With DFT (r2SCAN), we obtain for KGaBr6 in P1 (-2% uniaxial strain along [001]) a longest K–X distance (X = first-shell neighbor) of 3.782 Å.